Computed values

At the r²SCAN level, Sn2Sb2O5 (C2221) shows a volume of 16.2 Å³/atom.